Calculated properties

[HSE06 + SOC] ReTeS (F-43m): undoped Seebeck coefficient (300 K) = 128 μV/K, undoped Seebeck coefficient (600 K) = 198 μV/K, undoped Seebeck coefficient (900 K) = 221 μV/K
[HSE06 + SOC] tetragonal Be2 P4 Si1 Sn1 (#82): undoped Seebeck coefficient (a, 900 K) = -18 μV/K, undoped Seebeck coefficient (c, 900 K) = 397 μV/K